DFT results

Nb2Mn3Co in #194
functional: r²SCAN
ΔE_f: -0.08 eV per atom